First-principles data

Crystal, Symmetry, Method, Result
AlNiNd3S7, P63, r2SCAN, hole mass (in the ab plane) 2.4 m_e; hole mass (along c) 4.4 m_e
TaTiLaO6, C2, r2SCAN, hole mass (at 12° from c) 2.8 m_e; hole mass (at 12° from the normal to the bc plane) 4.6 m_e; hole mass (along b) 5.1 m_e
Pu2UNa3S6, C2/m, r2SCAN, hole mass (along b) 2.3 m_e; hole mass (along a) 2.5 m_e; hole mass (normal to the ab plane) 34 m_e
K6Po2O, P-3m1, r²SCAN+rVV10, hole mass (in the ab plane) 3.2 m_e; hole mass (along c) 3.4 m_e
C10H13NaO9, P-1, r²SCAN+rVV10, hole mass (at 18° from [1−10]) 3.6 m_e; hole mass (at 17° from [110]) 32 m_e
Bi2Ba2O2Se3, C2/m, r²SCAN+rVV10, hole mass (at 7° from the normal to the bc plane) 0.35 m_e; hole mass (along b) 0.57 m_e; hole mass (at 7° from c) 1.3 m_e
Cs2H2Te, C2/c, r²SCAN+rVV10, hole mass (at 13° from [10−1]) 2.6 m_e; hole mass (along b) 3.2 m_e; hole mass (at 15° from [101]) 3.5 m_e
TmCaRbBr6, P-31c, r²SCAN+rVV10, hole mass (in the ab plane) 11 m_e; hole mass (along c) 2.3 m_e
C13H14ClN5, P-1, r²SCAN+rVV10, hole mass (at 4° from b) 2.7 m_e; hole mass (at 16° from the normal to the bc plane) 11 m_e; hole mass (at 10° from the normal to the ab plane) 47 m_e
Tl4Y3PuSe8, R-3m, r²SCAN+rVV10, hole mass (along c) 50 m_e
rhombohedral potassium iodate, -, r2SCAN, hole mass (in the ab plane) 0.90 m_e; hole mass (along c) 0.65 m_e
Pb2Cl3F, C2/m, r²SCAN+rVV10, hole mass (at 3° from c) 1.5 m_e; hole mass (along b) 3.0 m_e; hole mass (at 3° from the normal to the bc plane) 6.4 m_e
SnCdBrCl3, Cmcm, r²SCAN+rVV10, hole mass (along c) 0.44 m_e; hole mass (along b) 2.8 m_e; hole mass (along a) 3.0 m_e
CuKRb2O2, Pnnm, r2SCAN, hole mass (along a) 9.6 m_e; hole mass (along c) 16 m_e; hole mass (along b) 39 m_e
IrRb2Br2F4, I4/mmm, r2SCAN, hole mass (in the ab plane) 3.4 m_e; hole mass (along c) 1.8 m_e
CsGdCr2O8, P-3m1, r2SCAN, hole mass (in the ab plane) 4.2 m_e; hole mass (along c) 20 m_e
GaFe8Zn3O16, Pm, r²SCAN+U, hole mass (along a) 1.8 m_e; hole mass (along b) 3.2 m_e
Cu2BeSiTe4, I-42m, r²SCAN+rVV10, hole mass (in the ab plane) 0.34 m_e; hole mass (along c) 0.39 m_e
TlSnCl3, Cmcm, r²SCAN+rVV10, hole mass (along c) 0.36 m_e; hole mass (along a) 0.84 m_e; hole mass (along b) 1.6 m_e
V2PdO6, C2/c, r2SCAN, hole mass (along c) 1.2 m_e; hole mass (along b) 2.8 m_e; hole mass (normal to the bc plane) 4.8 m_e
C6H18N2O10Te2V2, P21/c, r²SCAN+U+rVV10, hole mass (along b) 3.6 m_e; hole mass (along c) 4.7 m_e
Yb4Pb3O12, P-1, r2SCAN, hole mass (at 12° from [1−11]) 5.5 m_e; hole mass (at 7° from [111]) 8.7 m_e
ThLiNSe, R-3m, r2SCAN, hole mass (in the ab plane) 0.71 m_e
Cs3Tl3CdBr8, R-3m, r²SCAN+rVV10, hole mass (in the ab plane) 2.2 m_e; hole mass (along c) 1.2 m_e
boron triiodide (BI3), P63/m, r²SCAN+rVV10, hole mass (in the ab plane) 1.4 m_e; hole mass (along c) 31 m_e
BaPdSe2O6, C2/c, r2SCAN, hole mass (at 28° from a) 1.5 m_e; hole mass (along b) 2.7 m_e; hole mass (at 28° from the normal to the ab plane) 3.3 m_e
IrPSe, P21/c, r2SCAN, hole mass (at 10° from [10−1]) 0.24 m_e; hole mass (at 10° from [101]) 0.45 m_e; hole mass (along b) 0.94 m_e
Ag3PdF6, P21/c, r2SCAN, hole mass (along b) 1.6 m_e; hole mass (at 19° from a) 1.8 m_e; hole mass (at 19° from the normal to the ab plane) 2.8 m_e
PuInPb2Br8, P2/m, r²SCAN+rVV10, hole mass (along b) 0.59 m_e; hole mass (at 4° from [101]) 1.6 m_e; hole mass (at 6° from [10−1]) 4.8 m_e
AlBiBa2S5, Cmc21, r²SCAN+rVV10, hole mass (along a) 0.97 m_e; hole mass (along c) 1.6 m_e; hole mass (along b) 2.7 m_e
Cr2SeSBr2, Pmm2, r²SCAN+rVV10, hole mass (along b) 0.24 m_e; hole mass (along a) 2.8 m_e; hole mass (along c) 8.4 m_e
Be2Cs2S3, C2/c, r²SCAN+rVV10, hole mass (normal to the bc plane) 1.8 m_e; hole mass (along c) 2.1 m_e; hole mass (along b) 7.2 m_e